formula	space group	method	remark	result
ordered Zr$_{0.25}$Ti$_{0.75}$Si	Cmc2$_1$, orthorhombic	PBEsol	-	unit cell volume (32 atoms) 488.9 Å³; volume per atom 15.28 Å³
strontium ruthenium hafnium oxide Sr₂RuHfO₆	P4/mmm, no. 123	MACE-MPA-0 (machine-learned potential)	-	volume of the unit cell (Z = 1) 134.7 Å³
Hf$_4$MoN$_4$	I4/m, tetragonal	r2SCAN+SOC	-	unit cell volume 221.5 Å³; number of atoms in the cell 18
NaZnH3	Pm-3m	PET-MAD-S 1.6 (machine-learned potential)	-	unit cell volume (5 atoms) 48.65 Å³; volume per atom 9.729 Å³
Cr$_4$Ru	I4/m, tetragonal	HSE06	-	unit-cell volume (Z = 2) 116.5 Å³
Ba$_2$SrAs$_2$	P$\bar{3}$m1, trigonal	r²SCAN	-	unit cell volume 183.0 Å³; number of atoms in the cell 5
SnCSi6	Pm	GFN1-xTB (tight binding)	-	conventional cell volume (Z = 1) 156.1 Å³
RuIrCuPt	P4mm, tetragonal	RPBE	-	unit cell volume 57.31 Å³; number of formula units Z 1
Pd	Fm$\bar{3}$m, cubic	PBE+D3	-	unit cell volume (4 atoms) 58.84 Å³
Ta4BC2	Cmcm	r²SCAN	-	volume of the unit cell (Z = 4) 347.5 Å³
In$_2$LuAlSe$_2$S$_4$	P1, triclinic	r2SCAN+SOC	-	cell volume 224.1 Å³; number of formula units Z 1
BaAu$_4$P$_2$	R$\bar{3}$m, rhombohedral	MACE-MPA-0 (machine-learned potential)	-	volume of the unit cell (hexagonal axes, 21 atoms) 452.6 Å³; volume per atom 21.55 Å³
NaAg$_2$PtBr$_8$	P2/m, monoclinic	r2SCAN+rVV10	-	unit-cell volume 322.1 Å³; number of atoms in the cell 12
VFeSb	P63/mmc	MACE-MPA-0 (machine-learned potential)	-	unit cell volume 87.99 Å³; number of formula units Z 2
o-P$_2$O$_5$	-	r²SCAN	-	unit cell volume (56 atoms) 708.4 Å³
CaZrH$_6$	Fm$\bar{3}$m, cubic	HSE06	-	volume of the unit cell (32 atoms) 575.2 Å³; volume per atom 17.97 Å³
indium gallium aluminum oxide InGaAl₂O₆	Cm, no. 8	SevenNet-0 (machine-learned potential)	doubtful: it relaxed to a cell whose proportions differ from the given one's by over 8%	unit cell volume 219.4 Å³; number of formula units Z 2
Zr$_4$InC$_3$	P6$_3$/mmc, hexagonal	r²SCAN	-	volume of the unit cell (Z = 2) 252.2 Å³; volume per atom 15.76 Å³
ordered ZnS$_{0.5}$Se$_{0.5}$	R3m, rhombohedral	PBEsol	-	unit cell volume (hexagonal axes) 249.5 Å³; number of atoms in the cell 12; volume per atom 20.79 Å³
AlGaV$_2$O$_8$	Cm, monoclinic	HSE06	-	volume of the unit cell 263.3 Å³; number of formula units Z 2; volume per atom 10.97 Å³
Rh$_2$Fe$_3$	I4/mmm, tetragonal	HSE06	-	unit cell volume (10 atoms) 133.4 Å³
SrCa$_2$LaS$_4$	P2/m, monoclinic	r²SCAN	-	volume of the conventional unit cell 197.5 Å³; number of atoms in the cell 8; volume per atom 24.69 Å³
Ge$_2$Sn$_2$Se$_3$Te	Amm2, orthorhombic	r2SCAN+rVV10	-	unit cell volume 415.5 Å³; number of formula units Z 2
PdNiSi2	P21	LDA	-	unit cell volume 99.08 Å³; number of formula units Z 2; volume per atom 12.39 Å³